Calculated properties

Calculations on VFePt3 (C2/c) with r²SCAN yield a states at the Fermi level of 0.73 per eV per atom.

Calculations on orthorhombic HgH4TeO6 (Pna21, orthorhombic) with r²SCAN+rVV10 yield a mean Bader charge (Hg) of 1.14 e, a mean Bader charge (H) of 0.65 e, a mean Bader charge (Te) of 3.46 e and a mean Bader charge (O) of -1.20 e.

Calculations on Ca7GeTe8F48 (R3m) with r²SCAN0 yield a density of 3.22 g/cm³ and an energy above competing phases of 116 meV/atom.

Calculations on TlCuMg17Cd5S24 (P1) with r²SCANh yield a volume of 23 Å³/atom.

With MS2, we obtain for tetragonal YPt2Zn (P4/mmm, tetragonal) a formation energy of -0.8 eV/atom.

With HSE06, we obtain for Na2TlVBr6 (P1) a sizes of the largest moments within atomic spheres (V) of 1.85 μB.

Calculations on hexagonal Hf3RuAl3Si2 (P-62m, hexagonal) with r²SCAN yield a formation energy of -0.7 eV/atom.

Calculations on tetragonal Mn2Co3Ni5 (P4/mmm, tetragonal) (in the unit cell of Mn2Pt3Ni5) with optPBE-vdW yield a magnetic moment of 1.6 μB/atom.

Calculations on 1T-ZrSe2 (P-3m1, trigonal) (temperature: 900, bands: hse06, carriers: electrons, doping: 19) with AMSET without the carriers' screening of phonons (r²SCAN's bands fitted to HSE06's, with spin-orbit coupling) yield a mobility of electrons at 900 K by AMSET along the second-best axis of 12 cm²/(V s), a share of polar phonons in the pure crystal's scattering of electrons at 900 K of 94 %, a rate at which polar phonons scatter electrons in the pure crystal at 900 K of 319.6 per ps and a conductivity with 10¹⁹ electrons per cm³ at 900 K by AMSET of 16 S/cm.

Calculations on the Ca–CdTe (001) interface with r²SCAN yield an interface energy of -3.44 J/m².

With r²SCAN, we obtain for orthorhombic NaPd3Si2 (Imm2, orthorhombic) (remark: metallic, and in good metals electrons carry most of the heat) an electronic thermal conductivity by Wiedemann Franz at 300 K of 26 W/(m K), a bulk over shear modulus of 2.24, a longitudinal sound speed of 5.22 km/s, a transverse sound speed of 2.76 km/s, a mean sound speed of 3.09 km/s, a Debye temperature of 362 K and a minimum lattice thermal conductivity of 0.93 W/(m K).

Calculations on trigonal Er2SiBr2 (P-3m1, trigonal) with r²SCAN+rVV10 shifted to the HSE06 gap (remark: 4f levels left out) yield a calculated onset above band gap of 0.51 eV, an onset of direct absorption at 10 per μm of 0.81 eV, a direct absorption at 589 nm of 36 per μm and an efficiency of an ideal solar cell 0.5 μm thick by direct absorption of 2.5 %.

When PbF2 (Pnma) is measured, the refractive index is 1.847 (at 589 nm, 9-coordinate polymorph). With r²SCAN shifted to the HSE06 gap, we obtain for cotunnite-type PbF2 a refractive index at 589 nm (along a) of 1.90, a refractive index at 589 nm (along b) of 1.90 and a refractive index at 589 nm (along c) of 1.89.

With GW (G0W0@r²SCAN), we obtain for monoclinic BaS4O13 (C2/c, monoclinic) a calculated band gap of 9.1 eV.

With PBEsol, we obtain for rhombohedral Zn2ScGa3O8 (R-3m, rhombohedral) an elastic constant C13 of 111.9 GPa, an elastic constant C33 of 308.1 GPa, an elastic constant C44 of 66.90 GPa, a Poisson's ratio (Hill average) of 0.313, a longitudinal speed of sound in a polycrystal of 6.998 km/s and a transverse speed of sound in a polycrystal of 3.653 km/s.

With r²SCAN+rVV10 shifted to the HSE06 gap, we obtain for monoclinic PbAmI4 (C2/m, monoclinic) a refractive index at long wavelengths of 2.24, an electronic permittivity of 5.04, a refractive index at 589 nm of 2.50, a birefringence at long wavelengths of 0.113, a birefringence at 589 nm of 0.400 and an onset of direct absorption at 1 per μm of 2.19 eV.

With r²SCAN+U, we obtain for monoclinic Y2NiCoO6 (P21/c, monoclinic) a site moments (Ni) of 1.56 μB and a site moments (Co) of 1.32 μB.

With r²SCAN with HSE06 band edges, we obtain for C_i in 4H-SiC a transition level above valence band (-1/-2) of 2.84 eV and a transition level below conduction band (-1/-2) of 0.30 eV.

With r²SCAN, we obtain for 4H-AlN a switching barrier upper bound of 300 meV/atom, a polar well depth upper bound of 300 meV/atom, an ideal switching field upper bound of 82.7 MV/cm and a non-polar reference's energy above the crystal of 300 meV/atom.

With r²SCAN, we obtain for orthorhombic Ba5Ag2Au2(110) surface (Cmce, orthorhombic) a work function of 2.3 eV.

Calculations on tetragonal BaZn2Al2 (I4/mmm, tetragonal) with r²SCAN yield a vibrational free energy (50 K) of 27 meV/atom, a vibrational free energy (100 K) of 22 meV/atom, a vibrational free energy (200 K) of 1 meV/atom, a vibrational free energy (298 K) of -32 meV/atom, a vibrational free energy (600 K) of -176 meV/atom and a vibrational free energy (1000 K) of -426 meV/atom.

Calculations on tetragonal LiBiHg2S4 (I-42m, tetragonal) with r²SCAN+rVV10 yield a mean Bader charge (Li) of 0.88 e, a mean Bader charge (Bi) of 1.31 e, a mean Bader charge (Hg) of 0.58 e and a mean Bader charge (S) of -0.84 e.

Calculations on V_Sb in tetragonal Al2BiSb (I-42d, tetragonal) (at the chemical potential limit most favorable to the defect) with r²SCAN+rVV10 with HSE06 band edges yield a formation energy with Fermi level at valence band top (charge -3) of 5.70 eV.

With r²SCAN+U, we obtain for FeH2P2O7 (C2/c) (at 300 K) a cubic forces at classical thermal displacements percent of harmonic of 14.

Calculations on orthorhombic Y2Mg3Fe2 (Cmmm, orthorhombic) with r²SCAN yield a states at the Fermi level of 0.58 per eV per atom.

Calculations on half-Heusler MgAuSn (F-43m, cubic) with PBEsol+SOC yield a highest phonon energy of 28 meV.

With r²SCAN+rVV10, we obtain for CsK4AgP2 (P63/mmc) a mean Bader basin volume (Cs) of 37.9 Å³, a mean Bader basin volume (K) of 25.4 Å³, a mean Bader basin volume (Ag) of 30.0 Å³ and a mean Bader basin volume (P) of 49.1 Å³.

Calculations on tetragonal Mo2SiO5 (I41/amd, tetragonal) with r²SCAN yield a largest atomic moment of 1.55 μB, a magnetisation of 0.00 T and a lead of parallel spins over the best other order of -153 meV per magnetic atom.

Calculations on the RuSb–InAlAs2 (001) interface with r²SCAN with HSE06 band edges (remark: this method failed its lab check) yield an electron barrier of 0.62 eV and a hole barrier of 0.74 eV.

Calculations on BiCmTe3 (R3m) with r²SCAN+rVV10 yield a calculated band gap of 1.1 eV.

With r²SCAN+SOC, we obtain for monoclinic RaSn2Cl6 (C2/m, monoclinic) a r2SCAN gap with the coupling of 3.44 eV.

With r²SCAN, we obtain for rhombohedral ordered Mg0.6Hg0.4Se (R3m, rhombohedral) a lowest optical phonon at the zone centre (negative if imaginary) of 18.05 cm⁻¹.